Calculations on BaY2Si2O7F2 (space group P-1) with r²SCAN yield a minimum matching area on 4H-SiC(0001) within 2% lattice mismatch of 246 Å² and a misfit strain for the best simple match to 4H-SiC(0001) of 19.1 %.